compound; symmetry; theory; result
InGaN2; P3m1, No. 156; PBE+D3(BJ); "unit-cell volume 54.44 Å³; number of formula units Z 1"
Ag2Al2Te3Se; C2, No. 5; r²SCAN+rVV10; unit-cell volume (16 atoms) 458.6 Å³
Nb2Bi2O; I4/mmm; r²SCAN+rVV10; "unit-cell volume 235.2 Å³; number of atoms in the cell 10"
OsPtBeSi; P21, No. 4; DFT (r2SCAN); "unit-cell volume 100.8 Å³; number of formula units Z 2"
Rb2AgNbS4; Fddd, No. 70; DFT (r2SCAN); "unit-cell volume 1929 Å³; number of atoms in the cell 64"
Sc2S2Te; Immm, No. 71; DFT (LDA); unit-cell volume (Z = 2) 233.1 Å³
ilmenite-type lithium niobate; -; DFT (r2SCAN); "unit-cell volume (hexagonal axes) 334.2 Å³; number of atoms in the cell 30"
Ta2WCO2; Amm2, No. 38; DFT-PBEsol; "unit-cell volume (Z = 2) 131.9 Å³; volume per atom 10.99 Å³"
CsPbCl3; R-3c; r²SCAN+rVV10; "unit-cell volume (hexagonal axes, 30 atoms) 1045 Å³; volume per atom 34.82 Å³"
TiPt2Se3Te3; P3m1, No. 156; rVV10; unit-cell volume (Z = 1) 222.5 Å³
Mg3Zn2S5; Immm, No. 71; PBE+D3(BJ); unit-cell volume (20 atoms) 336.8 Å³
Tl2SrFe3F12; C2/m, No. 12; r²SCAN+U; "unit-cell volume 559.1 Å³; number of formula units Z 2; volume per atom 15.53 Å³"
wolframite-type magnesium tungstate; P2/c, No. 13; PET-MAD (a learned potential that was trained on r²SCAN), at its own relaxed structure and not DFT's; unit-cell volume (Z = 2) 130.8 Å³
PaFeSi2; Pnma, No. 62; DFT (r2SCAN); unit-cell volume (Z = 4) 257.3 Å³
Ba3Mg2(CO3)4(C2O4); P-1, No. 2; DFT (r2SCAN); "unit-cell volume 336.4 Å³; number of formula units Z 1"
CuInAl4O8; F-43m, No. 216; r²SCANh; "unit-cell volume (Z = 4) 550.5 Å³; volume per atom 9.830 Å³"